First-principles data

crystal & symmetry & case & functional & result \\
\hline
chalcopyrite InAlAs2 & I-42d & As on In's site & r²SCAN+rVV10 with HSE06 band edges & number of unpaired electrons in the +2 charge state 0.00; number of unpaired electrons in the +1 charge state 1; number of unpaired electrons in the 0 charge state 0.00 \\
AsGa₃N₂ & Cmc2₁, no. 36 & - & PBEsol & mean atomic volume 14.3 Å^3/atom \\